Cr1 O6 Ta1 Ti1 [P42nm, tetragonal], (110) facet by the study of adsorption in HSE06+D4 (starting from r²SCAN's structures) → HSE06-D4 adsorption energy of CO -0.91 eV